1. Al₄GaAs₃Sb₂ (space group I-4m2): PET-MAD-S 1.6 (machine-learned potential) volume of the conventional unit cell 509.0 Å³, number of formula units Z 2, volume per atom 25.45 Å³
2. AlMnSi (space group Pnma): hybrid DFT (HSE06) volume of the conventional unit cell 140.6 Å³, number of formula units Z 4
3. TiPdSi (space group Pnma): DFT (r2SCAN) volume of the conventional unit cell (Z = 4) 176.4 Å³
4. Sn₅Co₄Fe (space group P4/mmm): DFT (r2SCAN) volume of the conventional unit cell 153.7 Å³, number of atoms in the cell 10
5. MoIrO₄ (space group Cmmm): DFT-PBE (remark: not the ground state) volume of the conventional unit cell 134.2 Å³, number of atoms in the cell 12
6. BaCaPd (space group P21/m): DFT-PBEsol volume of the conventional unit cell 212.8 Å³, number of formula units Z 2, volume per atom 35.47 Å³
7. Cu2MgSiS4 (space group Pc): DFT (r2SCAN) volume of the conventional unit cell 298.6 Å³, number of formula units Z 2
8. In₄Au₄Ag₇Ni (space group P-43m): DFT-PBEsol volume of the conventional unit cell (16 atoms) 278.2 Å³